formula & symmetry & theory & result \\
\hline
Ac$_3$Ge$_2$S$_3$ & I4/mmm & r2SCAN+rVV10 & unit cell volume (16 atoms) 444.8 Å³; volume per atom 27.80 Å³ \\
ScNbO$_4$ & P$\bar{4}$m2 & PET-OMat-S (machine-learned potential) & cell volume V (Z = 1) 65.86 Å³; volume per atom 10.98 Å³ \\
Hg5S3SeTe & R3m & PBEsol & volume of the conventional unit cell (hexagonal axes, 30 atoms) 837.2 Å³ \\
AlGa$_3$Sn$_4$Te$_4$ & Pm & r2SCAN+D3(BJ) & volume of the unit cell (12 atoms) 387.5 Å³ \\
Heusler Ru2NbGa & Fm-3m & r2SCAN+rVV10 & unit cell volume 231.5 Å³; number of atoms in the cell 16; volume per atom 14.47 Å³ \\
ScHf$_2$N$_3$ & P$\bar{3}$m1 & PET-MAD-S 1.6 (machine-learned potential) & volume of the unit cell (6 atoms) 69.23 Å³ \\
Fe$_5$Co$_3$ & Im$\bar{3}$m & PBE & unit-cell volume 185.7 Å³; number of atoms in the cell 16 \\
Ti$_3$CoIr$_2$Al$_6$ & Cmmm & PET-OMat-S (machine-learned potential) & unit cell volume 354.3 Å³; number of atoms in the cell 24 \\
NbO & R$\bar{3}$m & vdW-DF2 & unit cell volume (hexagonal axes) 71.39 Å³; number of formula units Z 3; volume per atom 11.90 Å³ \\
FeCoSi & P6$_3$/mmc & PET-OMat-S (machine-learned potential) & conventional cell volume (6 atoms) 66.53 Å³; volume per atom 11.09 Å³ \\
MgTi$_4$O$_3$ & R$\bar{3}$m & r²SCAN & volume of the conventional unit cell (hexagonal axes) 273.8 Å³; number of atoms in the cell 24 \\
Ta$_2$Si$_3$C$_5$ & P3m1 & r²SCAN & volume of the unit cell (10 atoms) 119.0 Å³; volume per atom 11.90 Å³ \\
211 MAX phase Zr$_2$AlC & - & rev-vdW-DF2 & cell volume (Z = 2) 138.3 Å³; volume per atom 17.29 Å³ \\
K2NpPuBr8 & P-1 & r2SCAN+rVV10 & cell volume V 446.2 Å³; number of atoms in the cell 12 \\
GaAlTe$_2$ & Cmc2$_1$ & r2SCANh & unit cell volume (48 atoms) 1568 Å³ \\
TaWIr$_6$ & P4/mmm & r²SCAN & volume of the unit cell (Z = 1) 117.3 Å³ \\